Simulation summary

Task: estimate the GGA-PBE result for B20 RuSi.
Answer: unit cell volume 106.2 Å³ and number of formula units Z 4

Q: What does r²SCAN+U give for Ba7NiFe8As16O44 in Pm?
A: The unit cell volume is 1221 Å³ and the number of formula units Z is 1.